Calculated properties

Cu4Ga3AlO8 (space group P2/m, No. 10), V_Ga^{0} (site 1 of 3), 32-atom supercell / optB88-vdW / M_tot per cell: 3 Bohr magnetons / largest local magnetic moment (spin contribution): 0.282 Bohr magnetons
Cs2LiCoC6N6 (space group Fm-3m, No. 225), V_Cs^{0}, 32-atom supercell / LDA / M_tot per cell: 1 Bohr magnetons / largest local magnetic moment (spin contribution): 0.376 Bohr magnetons
KLaTi2O6 (space group P4/mmm, No. 123), N_O (site 2 of 3), x_N = 8.33% / LDA / M_tot per cell: 1 Bohr magnetons / largest local magnetic moment (spin contribution): 0.748 Bohr magnetons
MgCdZn2Te4 (space group Pm, No. 6), As_Te (next to 1 Cd, 2 Mg and 1 Zn), x_As = 12.5% / optPBE-vdW (remark: doubtful) / M_tot per cell: 0.151 Bohr magnetons / largest local magnetic moment (spin contribution): 0.026 Bohr magnetons
CdCoC2O6 (space group R-3, No. 148), N_O, sublattice concentration 1/24 / PBEsol / M_tot per cell: 13 Bohr magnetons / largest local magnetic moment (spin contribution): 2.616 Bohr magnetons
ilmenite NiTiO3 (space group R-3), Sc substituting for Ni, 12.5% Sc / HSE06 (remark: not the ground state) / M_tot per cell: 13 Bohr magnetons / largest local magnetic moment (spin contribution): 1.732 Bohr magnetons
Li2HfBr6 (space group P-31m, No. 162), V_Br^{0}, 27-atom supercell / rev-vdW-DF2 / M_tot per cell: 0.999 Bohr magnetons / largest local magnetic moment (spin contribution): 0.274 Bohr magnetons
K4Ag2SbBi (space group Amm2), neutral Bi vacancy, 32-atom cell / r2SCAN (remark: doubtful: the moment doesn't fit the electron count, so bands are partly filled on this k-mesh) / M_tot per cell: 0.745 Bohr magnetons / largest local magnetic moment (spin contribution): 0.022 Bohr magnetons
CdZn6Se3Te4 (space group Cm, No. 8), Bi_Te (site 2 of 4), sublattice concentration 1/12 / HSE06 (remark: doubtful) / M_tot per cell: 0.000 Bohr magnetons / largest local magnetic moment (spin contribution): 0.000 Bohr magnetons
ScHf2NbO8 (space group I-4, No. 82), Sc_Hf^{0} (8-fold site), 24-atom supercell / r2SCAN+D3(BJ)-ATM / M_tot per cell: 1 Bohr magnetons / largest local magnetic moment (spin contribution): 0.102 Bohr magnetons
t-lanthanum orthovanadate, Pd_V, sublattice concentration 1/6 / PBEsol / M_tot per cell: 1 Bohr magnetons / largest local magnetic moment (spin contribution): 0.318 Bohr magnetons
SiSTe (space group P-1), Al substituting for Si, 1 in 12 / vdW-DF-cx (remark: doubtful) / M_tot per cell: 0.246 Bohr magnetons / largest local magnetic moment (spin contribution): 0.073 Bohr magnetons